Computed values

Within r2SCAN+rVV10, amorphous Al63Si37 oxynitride with 11% N (remark: a learned potential made the glass) is found to have a Cahill-Pohl minimum thermal conductivity at 300 K of 1.4 W/(m·K), a κ_min (Cahill-Pohl, high-T limit) of 1.8 W/(m·K), a longitudinal speed of sound of 7.61 km/s and a transverse sound velocity v_t of 4.27 km/s.
Li3CeBi2Se6 [C2/m] was studied in r²SCAN, where its heat of formation equals -1.19 eV/atom.
A two-dimensional crystal of ThNAt [P4/nmm] (1L) was studied in r2SCAN+D3(BJ), where its reciprocal of the direction-averaged inverse hole effective mass equals 0.429 m_0.
Within r2SCAN+rVV10, Fm-3m ZrO2(110) covered by Fm-3m Cu(110) (remark: this method failed a lab check: work of separation) is found to have a work of separation per unit area of 1.92 J/m^2.